Calculated properties

When ThLi2O3 (space group Immm) is calculated with DFT-r2SCAN, the volume is 12.7 Å3/atom.